DFT results

GeMg2 (P-62m, no. 189)
functional: r2SCAN
cell volume (Z = 3): 177.8 Å³
volume per atom: 19.76 Å³

BHIn2Pd6 (Fm-3m, no. 225)
functional: r2SCAN
cell volume: 557.6 Å³
number of formula units Z: 4
volume per atom: 13.94 Å³

Al2CaO4 (I-4, no. 82)
functional: r2SCAN
cell volume: 190.5 Å³
number of formula units Z: 2

AsBr3P2Zn6 (P2, no. 3)
functional: PBEsol
cell volume (12 atoms): 255.8 Å³

Ca3Ni5 (P63/mmc, no. 194)
functional: r2SCAN
cell volume (Z = 2): 268.6 Å³

GaN (P63/mmc, no. 194)
functional: rev-vdW-DF2
cell volume (Z = 2): 46.80 Å³

HfWO5 (I4mm)
functional: SevenNet-l3i5 (machine-learned potential)
cell volume (14 atoms): 277.8 Å³

YGaN2 (P-4m2)
functional: AM05
cell volume: 58.60 Å³
number of formula units Z: 1

Ba4O7W (P21/c, no. 14)
functional: HSE06
cell volume (48 atoms): 834.2 Å³

V2MoNi (P4/mmm)
functional: r2SCAN
cell volume (4 atoms): 52.43 Å³

ordered AlAs0.2Sb0.8 (I-4m2, no. 119)
functional: PET-MAD-S 1.6 (machine-learned potential)
cell volume (20 atoms): 563.0 Å³

Co4GaAlSn2 (Pmmm)
functional: PBEsol
cell volume: 105.3 Å³
number of formula units Z: 1

C2HfSiZr3 (Cmcm, no. 63)
functional: PBEsol
cell volume (Z = 4): 436.5 Å³

half-Heusler GeNiTi (F-43m, no. 216)
functional: SevenNet-0 (machine-learned potential)
cell volume: 183.3 Å³
number of formula units Z: 4

Pb3SSe5Zn3 (P3m1, no. 156)
functional: PET-OMAD-S (machine-learned potential)
cell volume (12 atoms): 335.5 Å³

BaBi2Zn2 (P-3m1, no. 164)
functional: WC
cell volume: 151.3 Å³
number of formula units Z: 1

HfTiMnIr (P4mm)
functional: HSE06
cell volume: 60.37 Å³
number of atoms in the cell: 4

Ge2NbO6 (P21/c, no. 14)
functional: r2SCAN
cell volume (72 atoms): 781.9 Å³
volume per atom: 10.86 Å³

PtTi2Se6 (C2/m)
functional: r2SCAN+rVV10
cell volume: 407.5 Å³
number of atoms in the cell: 18

C5Nb2Ta3 (I4/mmm, no. 139)
functional: PBE
cell volume: 224.9 Å³
number of formula units Z: 2

NaCl-type SnTe
functional: PBE
cell volume: 261.9 Å³
number of formula units Z: 4

BiNbO4 (P2/c, no. 13)
functional: PBEsol
cell volume (12 atoms): 156.5 Å³

ordered Cs0.25K0.75Br (P-6m2, no. 187)
functional: r2SCAN
cell volume: 396.8 Å³
number of atoms in the cell: 8

ordered In0.75Ga0.25N (P-4m2, no. 115)
functional: MACE-MPA-0 (machine-learned potential)
cell volume (8 atoms): 119.6 Å³